Calculated properties

Within r2SCAN meta-GGA, ScP3O8F2 (P1) is found to have an electronic permittivity of 2.43, a lowest optical vibration at Γ of 69 cm⁻¹ and a highest vibration at Γ, with the longitudinal shift of 1348 cm⁻¹. Within r2SCAN+U, GeV2O4 (Fd-3m) is found to have an energy of formation of -2.13 eV/atom. TiNbMoAl (F-43m) (on the lattice of TiNbMoRu) was studied in r2SCAN meta-GGA (remark: doubtful), where its density of states within about 0.2 eV of the Fermi level equals 0.270 states/eV per atom. Within HSE06 hybrid DFT, SbCl3 (I-43m) is found to have a calculated band gap of 4.17 eV.